Simulation summary

DFT-r2SCAN run on orthorhombic Y2Rh2ZnAl (Ibam) finished: average net Bader charge per Y atom = 1.62 e, average net Bader charge per Rh atom = -2.38 e, average net Bader charge per Zn atom = -0.04 e, average net Bader charge per Al atom = 1.56 e
DFT-r2SCAN run on tetragonal Ba2Ta5O9 (P4/mmm) finished: V_zz at the Ba nucleus = -0.40 ×10²¹ V/m², Ba quadrupolar asymmetry parameter η_Q = 0.00, size of the Ba NMR quadrupolar coupling C_Q = 2.27 MHz, max. NQR freq. (Ba) = 1.13 MHz